Calculated properties

Ge2 Mg2 Sr1 [#139] was studied in r2SCAN meta-GGA, where its unit cell volume equals 232.9 Å³ and its number of formula units Z equals 2.
Br8 Cu2 Pd1 Tl1 [#10] was studied in r2SCAN+rVV10, where its unit-cell volume equals 321.2 Å³ and its number of formula units Z equals 1.
Within r2SCAN+rVV10, Cs2 Cu1 I3 [#63] is found to have a unit cell volume (24 atoms) of 987.1 Å³.
Ba2 O6 Pb1 Ta1 [#148] was studied in DFT-LDA, where its unit-cell volume (hexagonal axes, 30 atoms) equals 447.3 Å³.
Within DFT (PBEsol), C4 Hf5 Mo1 [#164] is found to have a volume of the conventional unit cell of 143.8 Å³ and a number of atoms in the cell of 10.
Within r2SCAN meta-GGA, Mg3 Se4 Zn1 [#215] is found to have a volume of the conventional unit cell of 202.5 Å³, a number of formula units Z of 1 and a volume per atom of 25.31 Å³.
Within r2SCAN meta-GGA, YTaN [Pmmn] is found to have a unit cell volume (78 atoms) of 1244 Å³ and a volume per atom of 15.95 Å³.
Pb5ZnSTe5 [P3m1] was studied in PET-OMAD-S (machine-learned potential), where its cell volume (Z = 1) equals 467.7 Å³ and its volume per atom equals 38.98 Å³.